Simulation summary

crystal	symmetry	system	measured	theory	remark	result
YPtAuZn	R3m, #160	-	-	r²SCAN	-	average volume per atom 19.5 Å^3/atom
2H-silver aluminium oxide	-	-	-	r2SCAN+D3(BJ)	-	minimum optical phonon frequency ω_min at the Γ point (imaginary modes negative) 45.07 1/cm; mean high-frequency relative permittivity 5.323; directionally averaged long-wavelength refractive index 2.307; birefringence (n_e − n_o) -0.112
Ba2PdHfO6	Fm-3m, #225	-	-	r²SCAN	-	thermal expansion contribution to the band gap temperature coefficient at 300 K -0.12 meV/K; lattice expansion contribution to the zero-point renormalization of the band gap -32 meV; thermal expansion (TE) correction to the static-lattice bandgap at 300 K -54 meV
HoN	Fm-3m	-	-	r²SCAN	-	average phonon frequency of the Ho atoms 139 1/cm; average phonon frequency of the N atoms 417 1/cm
amorphous P14Se47Te39	-	-	-	r2SCAN+rVV10	a learned potential made the glass; this method failed its lab check; its conductivities tend to be low	Allen–Feldman κ at 600 K 0.133 W m⁻¹ K⁻¹
La4Al2O9	P21/c, #14	aluminum-site cobalt (Co_Al), atomic position 4e: 0.15, 0.19, 0.62	-	r2SCAN with HSE06 band edges	-	PL band width W(300 K) for hole capture by the -1 state 0.70 eV
Co2InSnO6	R3	-	-	r2SCAN+U	-	electron effective mass for density of states calculations 0.22 m_0; effective density of states in the conduction band at 300 K 2.6e+18 cm⁻³; energy separation to the next conduction band of the same spin 0.58 eV; exchange splitting between the conduction band minima of the two spin channels 0.08 eV; hole effective mass m_p* 3.8 m_0; effective hole mass for density of states calculations 6.5 m_0
Cs3Al2Sb3	P21/m	Al on Sb's site, site 2e at 0.32 0.25 0.46	-	r2SCAN+rVV10 with HSE06 band edges	-	ZPL position for electron capture by a center of charge +1 0.80 eV; E_rel (e⁻ capture at q = +1) 0.43 eV; average phonon energy for electron capture in charge state +1 18 meV; Huang–Rhys factor (lower bound) for electron capture in the +1 charge state 23.5; classical energy barrier to non-radiative electron capture by the defect in charge state +1 0.08 eV; PL peak position for radiative electron capture by the +1 charge state 0.36 eV
CdZn3Se4	Amm2, #38	selenium antisite on the zinc site (Se_Zn), atomic position 4e: 0.5, 0.25, 0.25	-	r2SCAN+rVV10 with HSE06 band edges	further charges may be stable	zero-phonon transition energy for hole capture by the q = -2 defect 1.52 eV; d_FC (hole capture, initial charge state -2) 0.39 eV; average vibrational quantum for hole capture by a center of charge -2 17 meV; Huang–Rhys factor (lower bound) for hole capture in the -2 charge state 23.4; classical barrier for nonradiative hole capture in charge state -2 0.82 eV; PL peak position for radiative hole capture by the -2 charge state 1.13 eV
KZnP	P-6m2, #187	-	-	r2SCAN+rVV10	-	effective mass of electrons in the (001) plane 0.53 m_0; c-axis electron effective mass 0.61 m_0
BaMnSbSe4	P21/c, #14	-	-	r²SCAN	-	maximum local moment m_max 3.70 μ_B; saturation magnetization 0.00 T; energetic preference for ferromagnetism over the lowest-lying alternative ordering -54 meV per magnetic atom
CaSbF5	Pbcm, #57	-	-	r²SCAN	-	minimum Sb–F interatomic distance 1.96 Å; minimum Ca–F interatomic distance 2.34 Å
Co21B6Sn2	Fm-3m	-	saturation moment per atom 0.514 μB (tau (Cr23C6 type), per Co atom, extrapolated to 0 K and infinite field)	r²SCAN	-	total magnetic moment per atom 0.90 Bohr magnetons per atom
palladium (Pd)	Fm-3m, #225	-	-	r²SCAN	-	TD-DFT optical penetration depth δ_p at λ = 30.4 nm 8.7 nm; TD-DFT optical penetration depth δ_p at λ = 58.4 nm 4.5 nm; R(30.4 nm) from TDDFT 2.75 %; R(58.4 nm) from TDDFT 19.0 %
Sc7In3	Immm, #71	-	-	GGA-PBEsol	-	average volume per atom 22.4 Å^3/atom
Cs2Gd6N2Te7	C2/m, #12	calculated at 300 K	-	r2SCAN+rVV10	-	κ-weighted median phonon group velocity for transport along the least conductive direction 0.93 km/s; median lifetime of phonons carrying heat along the worst-conducting direction 20 ps